| Compound | Symmetry | Theory | Result |
|---|---|---|---|
| Al<sub>4</sub>NP<sub>3</sub> | Pm-3m | TM | volume of the unit cell (8 atoms) 112.5 Å³ |
| As<sub>2</sub>O<sub>2</sub>Se | I4/mmm | DFT-LDA | unit cell volume 140.9 Å³; number of atoms in the cell 10 |
| NbO<sub>5</sub>W | Amm2 | DFT (PBEsol) | volume of the unit cell (14 atoms) 188.4 Å³ |
| O<sub>6</sub>SnSr<sub>2</sub>Zr | P4/mbm | DFT (PBEsol) | cell volume (20 atoms) 270.1 Å³; volume per atom 13.51 Å³ |
| Cl<sub>6</sub>CsGaSn | P312 | PBEsol+D3(BJ) | cell volume 288.9 Å³; number of formula units Z 1 |
| Bi<sub>2</sub>CoO<sub>6</sub> | P-31m | r2SCAN+rVV10 | unit cell volume (Z = 1) 111.5 Å³; volume per atom 12.39 Å³ |
| AgNi<sub>2</sub>Sn | Fm-3m | r2SCAN meta-GGA | volume of the conventional unit cell (Z = 4) 229.4 Å³ |
| C<sub>2</sub>N<sub>2</sub>Se | Cmce | r2SCAN+D4 | cell volume V 825.0 Å³; number of formula units Z 8 |
| Ba2SrZr2Nb2O12 | R-3m | DFT (PBEsol) | conventional cell volume (hexagonal axes) 810.3 Å³; number of formula units Z 3 |
| Rb<sub>2</sub>S<sub>4</sub>SeTe | P1 | HSE06 hybrid DFT | cell volume (8 atoms) 260.7 Å³; volume per atom 32.58 Å³ |
| Ba2RhOF6 | Cc | r2SCAN meta-GGA | conventional cell volume (Z = 4) 614.8 Å³; volume per atom 15.37 Å³ |
| GeTe<sub>6</sub>Y<sub>2</sub>Zr | R-3m | r2SCAN+rVV10 | cell volume (hexagonal axes, 30 atoms) 959.4 Å³ |
| CHfNTi | I-4m2 | SevenNet-0 (machine-learned potential) | cell volume 178.0 Å³; number of atoms in the cell 16 |
| Pd5Cd | C2/m | r2SCAN meta-GGA | unit-cell volume 373.2 Å³; number of formula units Z 4; volume per atom 15.55 Å³ |
| Lu2(CN2)3 | R-3c | HSE06 hybrid DFT | unit cell volume (hexagonal axes, Z = 6) 1018 Å³; volume per atom 15.42 Å³ |
| MgRh<sub>3</sub>V<sub>2</sub> | P4/mmm | DFT (PBEsol) | unit cell volume (6 atoms) 82.71 Å³; volume per atom 13.79 Å³ |
| Fe<sub>2</sub>W | P6<sub>3</sub>/mmc | EAM (force field) | unit cell volume (12 atoms) 153.6 Å³ |
| LiCuB2C2 | P-3m1 | DFT (PBEsol) | unit cell volume (Z = 1) 46.79 Å³; volume per atom 7.798 Å³ |
| Au<sub>3</sub>Ga<sub>4</sub>Pt | P4/mmm | HSE06 hybrid DFT | unit-cell volume 133.6 Å³; number of formula units Z 1 |
| AgBr<sub>3</sub>Hg | Cc | r2SCAN+rVV10 | volume of the conventional unit cell (Z = 4) 597.0 Å³ |
| SrPdCuGe2 | I-4m2 | HSE06 hybrid DFT | volume of the unit cell 193.8 Å³; number of atoms in the cell 10 |
| Al<sub>3</sub>PdRh<sub>2</sub> | P4/mmm | r2SCAN meta-GGA | unit cell volume (Z = 1) 81.41 Å³ |
| AlInSb<sub>2</sub> | I-42d | r2SCAN meta-GGA | unit-cell volume 513.6 Å³; number of atoms in the cell 16 |
| CuMg3O4 | R-3m | SevenNet-0 (machine-learned potential) | conventional cell volume (hexagonal axes) 231.9 Å³; number of formula units Z 3; volume per atom 9.663 Å³ |
| AgGaP<sub>4</sub>Si<sub>2</sub> | I-4 | r2SCAN meta-GGA | unit cell volume (Z = 2) 312.2 Å³; volume per atom 19.51 Å³ |
| AlMg<sub>2</sub>ScTe<sub>5</sub> | P3m1 | r2SCAN+rVV10 | unit-cell volume 260.3 Å³; number of atoms in the cell 9 |
| Br<sub>12</sub>Ce<sub>7</sub>Tc | R-3 | r2SCAN+U | unit cell volume (hexagonal axes) 2211 Å³; number of formula units Z 3 |
| TaH2 | Fm-3m | r2SCAN meta-GGA | unit-cell volume (12 atoms) 91.80 Å³ |
| Mo<sub>2</sub>Se<sub>6</sub>W | Cm | HSE06+D3 | cell volume 363.4 Å³; number of formula units Z 2 |
| LaO<sub>2</sub>Y | R-3m | r2SCANh | cell volume V (hexagonal axes, Z = 3) 250.0 Å³; volume per atom 20.84 Å³ |
| Al<sub>3</sub>N<sub>9</sub>OSi<sub>5</sub> | Pbcm | SevenNet-0 (machine-learned potential) | conventional cell volume (Z = 4) 753.2 Å³ |
| Li<sub>10</sub>P<sub>2</sub>S<sub>12</sub>Si | P4<sub>2</sub>mc | r2SCAN meta-GGA | unit-cell volume 960.6 Å³; number of atoms in the cell 50 |